First-principles data

The (100) surface plane of tetragonal BaSrTi₂O₆ (P4/mmm) (terminated by Ti₂O₄ over BaSrO₂, from the bulk band edges) was studied in DFT (r2SCAN), where its surface EA equals 4.64 eV.